## tetragonal Ag2MgSc (P4/mmm)
r²SCAN results
ΔHf: -0.24 eV/atom

## tetragonal B4NiSc (I4/mmm)
r²SCAN results
ΔHf: -0.53 eV/atom

## cubic Cu4ScSn (F-43m)
PET-MAD-S 1.6 (machine-learned potential) results
ΔHf: -0.26 eV/atom

## triclinic AtS4V (P-1)
r²SCAN+rVV10 results
ΔHf: -0.53 eV/atom

## Sc4Hf6RuC8 (P2/m)
r²SCAN results
ΔHf: -0.84 eV/atom

## cubic GeRu2Ti (Fm-3m)
optB88-vdW results
ΔHf: -0.67 eV/atom

## trigonal As2Ca3Mg2Te2 (P-3m1)
r²SCAN+rVV10 results
ΔHf: -1.47 eV/atom

## monoclinic Li2Se4SnZn (Pc)
rev-vdW-DF2 results
ΔHf: -0.81 eV/atom

## cubic InPo (Pm-3m)
r²SCAN+rVV10 results
ΔHf: -0.03 eV/atom

## monoclinic Cd2Cl6KTl (C2/c)
r²SCAN+rVV10 results
ΔHf: -1.52 eV/atom

## trigonal Cd3MgO6Zn2 (P3m1)
HSE06 results
remark: doubtful: it includes the strain energy of another functional's geometry
ΔHf: -1.44 eV/atom

## orthorhombic La2OSe2 (Ibam)
r²SCAN results
ΔHf: -2.87 eV/atom

## tetragonal AlLa2Rh4Sc (I4/mmm)
r²SCAN results
ΔHf: -0.76 eV/atom

## trigonal CdGeO6Te (P312)
r²SCAN+rVV10 results
ΔHf: -1.51 eV/atom

## monoclinic AsScSe3 (P2_1/m)
HSE06 results
remark: doubtful: it includes the strain energy of another functional's geometry
ΔHf: -0.98 eV/atom

## orthorhombic Au3Ca2Sb (Pmm2)
r²SCAN results
ΔHf: -0.79 eV/atom